Simulation summary

According to r²SCAN+rVV10, ordered In0.25Al0.75As (P-43m, #215) has a lowest optical phonon frequency at Γ of 74 cm^-1 and a maximum phonon frequency ω_max at Γ (with NAC) of 385 cm^-1.
At the r²SCAN+rVV10 level, LaTeCl (P4/nmm) shows a lowest optical phonon frequency at Γ of 63 cm^-1 and a maximum phonon frequency ω_max at Γ (with NAC) of 247 cm^-1.
According to r²SCAN+rVV10, orthorhombic GeS (Pnma, #62) has a lowest optical phonon frequency at Γ of 44 cm^-1 and a maximum phonon frequency ω_max at Γ (with NAC) of 338 cm^-1.
According to r²SCAN+rVV10, KSbP2S6 (P212121) has a lowest optical phonon frequency at Γ of 17 cm^-1, a maximum phonon frequency ω_max at Γ (with NAC) of 670 cm^-1 and an average frequency of the IR-active modes of 58 cm^-1.
According to r²SCAN+rVV10, LiV2O5F (Cm) has a lowest optical phonon frequency at Γ of 88 cm^-1 and a maximum phonon frequency ω_max at Γ (with NAC) of 1060 cm^-1.
According to r²SCAN+rVV10, Cs2PbCl2F2 (I4/mmm, #139) has a lowest optical phonon frequency at Γ of 28 cm^-1, a maximum phonon frequency ω_max at Γ (with NAC) of 274 cm^-1 and an average frequency of the IR-active modes of 37 cm^-1.
At the r²SCAN+rVV10 level, Li2HgOCl2 (Cmc21, #36) shows a lowest optical phonon frequency at Γ of 46 cm^-1, a maximum phonon frequency ω_max at Γ (with NAC) of 654 cm^-1 and an average frequency of the IR-active modes of 79 cm^-1.
According to r²SCAN+rVV10, TlPbOF (Pmc21, #26) has a lowest optical phonon frequency at Γ of 38 cm^-1, a maximum phonon frequency ω_max at Γ (with NAC) of 550 cm^-1 and a minimum eigenvalue of the static dielectric tensor of 10.05.